Calculated properties

Compound & Space group & System & Theory & Remark & Result \\
\hline
HfP2Se6 & R3 & - & r²SCAN+rVV10 & - & field gradient Vzz (Hf) -10.6 ×10²¹ V/m²; field gradient's asymmetry (Hf) 0.00; quadrupole coupling size (Hf) 865 MHz; highest NQR line (Hf) 185 MHz \\
zinc-blende InAs & - & interstitial hydrogen atom, in the growth that favours it most & r²SCAN+rVV10 with HSE06 band edges & - & formation energy with Fermi level at valence band top (charge +1) 1.21 eV; formation energy with Fermi level at valence band top (charge 0) 1.63 eV \\
Cu2SrF6 & P21/c & - & r²SCAN & - & magnetic moment 0.00 μB per atom \\
amorphous Si2N2O & - & O on N's site, mean over sites & HSE & this method missed its lab check in oxides; a learned potential made the glass & vertical level above valence band (charge 0 to +1) 0.31 eV; vertical level below conduction band (charge 0 to +1) 4.28 eV; vertical level above valence band (charge 0 to -1) 4.24 eV; vertical level below conduction band (charge 0 to -1) 0.35 eV \\
Sc3Si5 on BP(001) & - & - & r²SCAN & - & interface energy 0.87 J/m² \\
Bi2CoPdO6 & P21/c & - & r²SCAN+U & - & energy above hull 53 meV/atom; density 9.15 g/cm³; formation energy with spin-orbit coupling -1.029 eV/atom \\
BiTlTe2 & R-3m & hole carriers & HSE06 + spin-orbit coupling & - & Seebeck coefficient at 900 K (doping 1e+18 per cm³) 1 μV/K; Seebeck coefficient at 900 K (doping 1e+19 per cm³) 40 μV/K; Seebeck coefficient at 900 K (doping 1e+20 per cm³) 172 μV/K; Seebeck coefficient at 900 K (doping 1e+21 per cm³) 104 μV/K \\
perovskite HfCaO3 & - & - & r²SCAN & - & mean on site force constant (Ca) 121 N/m; mean on site force constant (Hf) 380 N/m; mean on site force constant (O) 189 N/m \\